KNiPO4·H2O in Pmn2_1 by r2SCAN+U => energy separation to the next valence band of the same spin 0.00 eV
Al6Ga3Co2Ba in P6/mmm by DFT-r2SCAN => plasma frequency 3.38 eV, rms Fermi velocity ⟨v_F²⟩^(1/2) 7.40 ×10⁵ m/s, ρ0λ product 32.8 ×10⁻¹⁶ Ω m², smallest principal plasma frequency 2.84 eV, largest intraband plasma frequency 4.27 eV, ρλ along the most favorable axis 22.0 ×10⁻¹⁶ Ω m²